First-principles data

DFT (r2SCAN) run on Ca2BN2H (space group Pnma, no. 62) finished: electron band mass = 1.30 m0